Computed values

- Fe-Ni-Cu compound FeNiCu$_2$ in P4mm, (110) surface plane, film 5.3 angstroms in thickness: EAM (force field) surface energy 1.62 J/m2
- Ca3Pt8Bi in R3m: r2SCAN plasma frequency 3.28 eV, rms Fermi velocity 3.80 ×10⁵ m/s, resistivity times mean free path 18.7 ×10⁻¹⁶ Ω m², lowest plasma frequency 2.78 eV, highest plasma frequency 3.50 eV, resistivity times mean free path along best axis 17.0 ×10⁻¹⁶ Ω m²